DFT results

Ta₂GeC [P6₃/mmc, #194] by MACE-MPA-0 (machine-learned potential) => frequency of the lowest Γ-point optical mode (negative values denote imaginary frequencies) 60.91 cm⁻¹
UCo₄Sn [F4̄3m, #216] by r2SCAN => magnitude of ms(U) with SOC 1.88 μ_B, magnitude of ms(Co) with SOC 1.68 μ_B, total spin moment (SOC included) 4.01 μB per formula unit